First-principles data

Crystal & Space group & System & Method & Remark & Result \\
\hline
Gd2Ti1.5Sn0.5O7 & Fd-3m & random alloy & r²SCAN & - & mixing enthalpy ΔH_mix 3.9 meV per atom; regular-solution interaction parameter 0.114 eV per shared site; net spin moment ms 0.00 μB per atom; crystal density 6.87 g cm⁻³; relative volume of mixing ΔV_mix/V_Vegard 0.0 % \\
Y1.25Gd0.75O3 & No. 206 & random-alloy phase & r²SCAN & - & mixing enthalpy ΔH_mix 1.6 meV per atom; regular-solution interaction parameter 0.017 eV per shared site; crystal density 6.04 g cm⁻³; relative volume of mixing ΔV_mix/V_Vegard 0.0 % \\
VMo0.75P0.25O5 & No. 85 & random-alloy phase & r²SCAN+U+rVV10 & - & mixing enthalpy ΔH_mix 20.0 meV per atom; regular-solution interaction parameter 0.748 eV per shared site; net spin moment ms 0.00 μB per atom; crystal density 4.07 g cm⁻³; relative volume of mixing ΔV_mix/V_Vegard 0.5 % \\
Hf0.9Zr0.1S3 & P21/m & random alloy & r²SCAN+rVV10 & - & mixing enthalpy ΔH_mix 0.0 meV per atom; regular-solution interaction parameter 0.001 eV per shared site; crystal density 5.39 g cm⁻³; relative volume of mixing ΔV_mix/V_Vegard 0.0 % \\
Cr0.75Ta2.25B4 & No. 71 & random-alloy phase & r²SCAN & - & mixing enthalpy ΔH_mix 36.0 meV per atom; regular-solution interaction parameter 0.448 eV per shared site; crystal density 11.72 g cm⁻³; relative volume of mixing ΔV_mix/V_Vegard 1.7 % \\
BaMo0.75Zr0.25O3 & No. 123 & random-alloy phase & r²SCAN+U & - & mixing enthalpy ΔH_mix -13.0 meV per atom; regular-solution interaction parameter -0.347 eV per shared site; net spin moment ms 0.00 μB per atom; crystal density 6.68 g cm⁻³; relative volume of mixing ΔV_mix/V_Vegard 0.3 % \\
Cu2Cd0.4Zn0.6GeTe4 & I-42m & random alloy & r²SCAN+rVV10 & - & mixing enthalpy ΔH_mix 1.2 meV per atom; regular-solution interaction parameter 0.038 eV per shared site; crystal density 6.03 g cm⁻³; relative volume of mixing ΔV_mix/V_Vegard 0.0 % \\
Ag0.367Cu0.633GaO2 & R-3m & random alloy & r²SCAN & - & mixing enthalpy ΔH_mix 12.6 meV per atom; regular-solution interaction parameter 0.216 eV per shared site; crystal density 6.68 g cm⁻³; relative volume of mixing ΔV_mix/V_Vegard -0.1 % \\
Pb0.486Sn0.514Te & No. 225 & random-alloy phase & r²SCAN+rVV10 & - & mixing enthalpy ΔH_mix 4.2 meV per atom; regular-solution interaction parameter 0.034 eV per shared site; crystal density 7.28 g cm⁻³; relative volume of mixing ΔV_mix/V_Vegard 0.4 % \\
Pb0.233Y0.767Te & No. 225 & random-alloy phase & r²SCAN+rVV10 & The cell didn't keep the structure that is given, since its atoms moved up to 2.3 Å from their sites, the atoms of one kind of site moved 0.50 Å together and it was strained by 5%, so its values are those of a distorted form & mixing enthalpy ΔH_mix -23.9 meV per atom; regular-solution interaction parameter -0.267 eV per shared site; crystal density 6.38 g cm⁻³; relative volume of mixing ΔV_mix/V_Vegard 5.9 % \\